cubic Laves phase Au2Pb by DFT-PBE → volume of the conventional unit cell 534.7 Å³, number of atoms in the cell 24